Compound  Symmetry  System  experimental value  Functional  Remark  Result
ZnS  -  P migration by the interstitial mechanism, zinc-blende, charge -1  -  RPA+ on HSE06's orbitals  this method missed its lab check  migration barrier (in all three dimensions) 0.82 eV
monoclinic CuSeO<sub>3</sub>  P2<sub>1</sub>/m, No. 11  -  CuSeO3 (phase not stated): formation enthalpy = -386.9 kJ/mol (single crystal, 298.15 K, solution calorimetry)  SevenNet-0 (machine-learned potential)  -  formation energy -0.50 eV per atom
monoclinic SrCr(PO<sub>4</sub>)<sub>2</sub>  C2/m, No. 12  -  -  r2SCAN+U  -  Curie Weiss temperature 30 K
film of tetragonal TiAl(110) on orthorhombic AgCu<sub>2</sub>PS<sub>4</sub>(010)  -  -  -  r2SCAN+rVV10  this method failed a lab check: work of separation  work of separation 2.08 J/m²
orthorhombic FeNi<sub>3</sub>  Imm2, No. 44  -  FeNi3 (Pm-3m): magnetic anisotropy constant = -0.0025 MJ/m³ (K1, slowly cooled, atomically ordered); FeNi3 (fcc): saturation magnetisation = 1.265 T (300 K)  r2SCAN + SOC  -  magnetic anisotropy constant 0.73 MJ/m³; magnetic anisotropy energy 0.049 meV per magnetic atom; magnetic anisotropy field 1.3 T; magnetic hardness parameter 0.70; bound on the energy product 376 kJ/m³; spin magnetisation 1.37 T
(10-11)-oriented Zr<sub>2</sub>InN MAX phase surface  -  top layer half a plane of N, then In  -  r2SCAN  -  work function 3.81 eV
cubic YbCu<sub>3</sub>Mn<sub>4</sub>O<sub>12</sub>  Im-3, No. 204  -  -  r2SCAN+U  -  states at the Fermi level 0.31 per eV per atom
Hg-1212 (Ba<sub>2</sub>CaCu<sub>2</sub>HgO<sub>6</sub>)  -  -  -  HSE06  -  sizes of the largest moments within atomic spheres (Cu) 0.65 μB
monoclinic Cu<sub>2</sub>ZnSiTe<sub>3</sub>S  Cm, No. 8  -  -  r2SCAN  -  elastic constant (C11) 104 GPa; elastic constant (C12) 28.9 GPa; elastic constant (C13) 50.6 GPa; elastic constant (C22) 112 GPa; elastic constant (C23) 49.9 GPa; elastic constant (C33) 87.2 GPa
film of ilmenite-type CaSnO<sub>3</sub>(01-12) on tetragonal GeO<sub>2</sub>(110)  -  -  -  r2SCAN+rVV10  -  work of separation 1.36 J/m²; shortest distance across 1.81 Å; interface dipole -2.13 eV
YAgSe2  P212121  Y vacancy, in the growth that favours it most  -  r2SCAN with HSE06 band edges  -  formation energy with Fermi level at valence band top (charge +3) 2.47 eV; formation energy with Fermi level at valence band top (charge +2) 2.41 eV; formation energy with Fermi level at valence band top (charge +1) 2.37 eV; formation energy with Fermi level at valence band top (charge -1) 2.73 eV; formation energy with Fermi level at valence band top (charge -2) 2.79 eV
Sr4ZnGa2  I4/mmm  -  -  r2SCAN  -  mean Bader charge (Sr) 1.22 e; mean Bader charge (Zn) -1.42 e; mean Bader charge (Ga) -1.73 e